rhombohedral EuPuN₂ (R-3m, rhombohedral); DFT (r2SCAN); total DOS at the Fermi energy calculated with SOC: 1.12 per eV per atom
monoclinic Zr₃CoBi (P2₁/m, monoclinic); DFT (r2SCAN); total DOS at the Fermi energy calculated with SOC: 0.73 per eV per atom
tetragonal RaMn₂Am₂O₇ (I4/mmm, tetragonal); r²SCAN+U; total DOS at the Fermi energy calculated with SOC: 0.32 per eV per atom
Mo2Ir3Zn (P4/mmm); DFT (r2SCAN); total DOS at the Fermi energy calculated with SOC: 0.53 per eV per atom
Rb2CeCu3Te5 (C2/m); r²SCAN+rVV10; total DOS at the Fermi energy calculated with SOC: 0.34 per eV per atom
CsAg2ReBr8 (P-1); r²SCAN+rVV10; total DOS at the Fermi energy calculated with SOC: 0.38 per eV per atom
tetragonal IrAuZn₂ (P4/mmm, tetragonal); DFT (r2SCAN); total DOS at the Fermi energy calculated with SOC: 0.21 per eV per atom
rhombohedral SrNi₂Pt (R-3m, rhombohedral); DFT (r2SCAN); total DOS at the Fermi energy calculated with SOC: 0.62 per eV per atom
hexagonal BaHfAs₂ (P6₃/mmc, hexagonal); r²SCAN+rVV10; total DOS at the Fermi energy calculated with SOC: 0.15 per eV per atom
rhombohedral Pu₂ON (R-3m, rhombohedral); DFT (r2SCAN); total DOS at the Fermi energy calculated with SOC: 0.83 per eV per atom
trigonal Y₃Cu₂Au (P-3m1, trigonal); DFT (r2SCAN); total DOS at the Fermi energy calculated with SOC: 0.48 per eV per atom
tetragonal Sc₃MnPt₄ (P4/mmm, tetragonal); DFT (r2SCAN); total DOS at the Fermi energy calculated with SOC: 0.51 per eV per atom; spin-orbit-corrected cohesive energy E_coh: 5.61 eV/atom
cubic MnRuIrGa (F-43m, cubic); DFT (r2SCAN); total DOS at the Fermi energy calculated with SOC: 0.52 per eV per atom
Ag2Au3Ga (C2/c); DFT (r2SCAN); total DOS at the Fermi energy calculated with SOC: 0.28 per eV per atom
monoclinic BiFe₆O₂(PO₄)₆ (Pm, monoclinic); r²SCAN+U; total DOS at the Fermi energy calculated with SOC: 0.17 per eV per atom
orthorhombic Ta₆MnRu₅ (Immm, orthorhombic); DFT (r2SCAN); total DOS at the Fermi energy calculated with SOC: 0.66 per eV per atom; spin-orbit-corrected cohesive energy E_coh: 6.90 eV/atom